Q: What does r2SCAN give for Si on As's site next to Si on As's site in cubic BAs (F-43m)?
A: The binding energy (positive if they attract) (Si_As(-1) + Si_As(-1) → Si_As–Si_As(-2)) is -0.44 eV.